Simulation summary

| Crystal | Symmetry | Functional | Result |
|---|---|---|---|
| LaS6Sb3 | P2_1/m, #11 | r2SCAN+SOC | spin splitting ΔEVB 0.00 meV; spin-splitting coefficient αVB 0.00 eV Å; conduction band spin-splitting energy 0.00 meV; CB spin-splitting coefficient α 0.00 eV Å |
| CrNa4O5 | I4, #79 | r2SCAN+SOC | spin splitting ΔEVB 0.00 meV; conduction band spin-splitting energy 4 meV |
| As2NaPa | R-3m, #166 | r2SCAN+SOC | spin splitting ΔEVB 0.00 meV; spin-splitting coefficient αVB 0.00 eV Å; conduction band spin-splitting energy 0.00 meV; CB spin-splitting coefficient α 0.00 eV Å |
| CuF6Nb | Fm-3m, #225 | r2SCAN+SOC | spin splitting ΔEVB 0.00 meV; spin-splitting coefficient αVB 0.00 eV Å; conduction-band spin-orbit splitting ΔSO 0.13 eV; conduction band spin-splitting energy 0.00 meV; CB spin-splitting coefficient α 0.00 eV Å |
| MgO7P2Sn | P-1, #2 | r2SCAN+SOC | spin splitting ΔEVB 0.00 meV; spin-splitting coefficient αVB 0.00 eV Å; conduction band spin-splitting energy 0.00 meV; CB spin-splitting coefficient α 0.00 eV Å |
| aluminium monotelluride | P6_3/mmc, #194 | r2SCAN+SOC | spin splitting ΔEVB 0.00 meV; spin-splitting coefficient αVB 0.00 eV Å; conduction band spin-splitting energy 0.00 meV; CB spin-splitting coefficient α 0.00 eV Å |
| Cl4InNbO | C2, #5 | r2SCAN+SOC | spin splitting ΔEVB 0.00 meV; conduction band spin-splitting energy 2 meV |
| Tl3(B12H12)Cl | R-3m | r2SCAN+SOC | spin splitting ΔEVB 0.00 meV; spin-splitting coefficient αVB 0.00 eV Å; conduction band spin-splitting energy 0.00 meV; CB spin-splitting coefficient α 0.00 eV Å |
| Br2H2I2Zr | C2/m, #12 | r2SCAN+SOC | spin splitting ΔEVB 0.00 meV; spin-splitting coefficient αVB 0.00 eV Å; conduction band spin-splitting energy 0.00 meV; CB spin-splitting coefficient α 0.00 eV Å |
| Ac2O5S2Ti2 | I4/mmm, #139 | r2SCAN+SOC | spin splitting ΔEVB 0.00 meV; spin-splitting coefficient αVB 0.00 eV Å; conduction band spin-splitting energy 0.00 meV; CB spin-splitting coefficient α 0.00 eV Å |
| NaS4TlW | P2_1/m, #11 | r2SCAN+SOC | spin splitting ΔEVB 0.00 meV; spin-splitting coefficient αVB 0.00 eV Å; conduction band spin-splitting energy 0.00 meV; CB spin-splitting coefficient α 0.00 eV Å |
| BeCl5RbSn | C2/c, #15 | r2SCAN+SOC | spin splitting ΔEVB 0.00 meV; spin-splitting coefficient αVB 0.00 eV Å; conduction band spin-splitting energy 0.00 meV; CB spin-splitting coefficient α 0.00 eV Å |
| AlBaSbSe4 | P2_1/m, #11 | r2SCAN+SOC | spin splitting ΔEVB 0.00 meV; spin-splitting coefficient αVB 0.00 eV Å; conduction band spin-splitting energy 0.00 meV; CB spin-splitting coefficient α 0.00 eV Å |
| KHf2N3 | Cmcm | r2SCAN+SOC | spin splitting ΔEVB 0.00 meV; spin-splitting coefficient αVB 0.00 eV Å; conduction band spin-splitting energy 0.00 meV; CB spin-splitting coefficient α 0.00 eV Å |
| P | P2/m | r2SCAN+SOC | spin splitting ΔEVB 0.00 meV; spin-splitting coefficient αVB 0.00 eV Å; conduction band spin-splitting energy 0.00 meV; CB spin-splitting coefficient α 0.00 eV Å |
| ordered Rb0.5K0.5AlBr4 | R-3, #148 | r2SCAN+SOC | spin splitting ΔEVB 0.00 meV; spin-splitting coefficient αVB 0.00 eV Å; conduction band spin-splitting energy 0.00 meV; CB spin-splitting coefficient α 0.00 eV Å |
| F3GeLi | R-3, #148 | r2SCAN+SOC | spin splitting ΔEVB 0.00 meV; spin-splitting coefficient αVB 0.00 eV Å; conduction band spin-splitting energy 0.00 meV; CB spin-splitting coefficient α 0.00 eV Å |
| ordered Li2Se0.8S0.2 | R-3m, #166 | r2SCAN+SOC | spin splitting ΔEVB 0.00 meV; spin-splitting coefficient αVB 0.00 eV Å; conduction band spin-splitting energy 0.00 meV; CB spin-splitting coefficient α 0.00 eV Å |
| CaCd3Cl8 | R-3m, #166 | r2SCAN+SOC | spin splitting ΔEVB 0.00 meV; spin-splitting coefficient αVB 0.00 eV Å; conduction band spin-splitting energy 0.00 meV; CB spin-splitting coefficient α 0.00 eV Å |
| As2LiO7Sc | C2, #5 | r2SCAN+SOC | spin splitting ΔEVB 0.00 meV; conduction band spin-splitting energy 0.00 meV |
| Al3F12NaRb2 | P2_1/m, #11 | r2SCAN+SOC | spin splitting ΔEVB 0.00 meV; spin-splitting coefficient αVB 0.00 eV Å; conduction band spin-splitting energy 0.00 meV; CB spin-splitting coefficient α 0.00 eV Å |
| KNa3(SeO3)2 | P-3 | r2SCAN+SOC | spin splitting ΔEVB 0.00 meV; spin-splitting coefficient αVB 0.00 eV Å; conduction band spin-splitting energy 0.00 meV; CB spin-splitting coefficient α 0.00 eV Å |
| lead diselenide | C2/m, #12 | r2SCAN+SOC | spin splitting ΔEVB 0.00 meV; spin-splitting coefficient αVB 0.00 eV Å; conduction band spin-splitting energy 0.00 meV; CB spin-splitting coefficient α 0.00 eV Å |
| F4LiNaZn | Cmcm, #63 | r2SCAN+SOC | spin splitting ΔEVB 0.00 meV; spin-splitting coefficient αVB 0.00 eV Å; conduction band spin-splitting energy 0.00 meV; CB spin-splitting coefficient α 0.00 eV Å |